Rb2Se2 [P-62m], substitutional phosphorus on the selenium site, reduced coordinates (0, 0, 0.3), position 2e / r²SCAN+rVV10 with HSE06 band edges / no-phonon line energy for hole trapping by the defect in charge state -1 1.55 eV / reorganisation energy λ for hole capture by a centre of charge -1 0.52 eV / average vibrational quantum for hole capture by a center of charge -1 23 meV / lower bound on the Huang–Rhys factor S for hole capture in charge state -1 22.5 / ΔEb (classical, nonradiative hole capture, q = -1) 0.51 eV / PL peak position for radiative hole capture by the -1 charge state 1.03 eV